orthorhombic Sr2ZrPbO6 in Pmm2 / MACE-MPA-0 (machine-learned potential) / unit cell volume (Z = 1): 155.1 Å³ / volume per atom: 15.51 Å³
wulfenite (PbMoO4) in I41/a / PBE+U / cell volume V (Z = 4): 373.9 Å³
tetragonal Zn4Te2SeS in P-42m / Stillinger-Weber (force field) / volume of the conventional unit cell (8 atoms): 199.4 Å³ / volume per atom: 24.92 Å³
La2Ta3NbRu6 in I4mm / HSE03 / unit cell volume: 432.1 Å³ / number of atoms in the cell: 24 / volume per atom: 18.01 Å³
Ta4InAlC2 in P-6m2 / r²SCAN / volume of the unit cell: 119.0 Å³ / number of atoms in the cell: 8
zinc-blende HfN / revTPSS / unit cell volume (Z = 4): 116.5 Å³
triclinic C48H20Cl4 in P-1 / rVV10 / volume of the conventional unit cell: 742.0 Å³ / number of formula units Z: 1
cubic KLi2Sb in Fm-3m / GGA-PBEsol / unit cell volume (16 atoms): 362.2 Å³ / volume per atom: 22.64 Å³